Computed values

r²SCAN+rVV10 gives Ba2 Ga1 S5 Sb1 in Pnma (at T = 600 K) a lattice thermal conductivity along the a axis of 0.82 W m-1 K-1, a b-direction phonon thermal conductivity kph of 0.83 W m-1 K-1 and a c-axis lattice thermal conductivity of 0.78 W m-1 K-1.
DFT-r2SCAN predicts that orthorhombic BiVO4 (at T = 300 K) has a median heat-carrier speed in the least thermally conductive direction of 1.1 km s⁻¹ and a median relaxation time of heat-carrying phonons along the lowest-κ direction of 0.81 ps.
DFT-r2SCAN predicts that Ca2 Co1 Rh2 in Immm has an average partial charge on calcium by Bader partitioning of 1.32 e, an average partial charge on cobalt by Bader partitioning of -0.15 e and an average partial charge on rhodium by Bader partitioning of -1.25 e.
DFT-r2SCAN gives Sr2Au3Al4Sb in P-4m2 an occupation n_5p per Sb atom of 3.6 and an EF-referenced center of mass of the occupied Sb 5p partial DOS of -4.04 eV.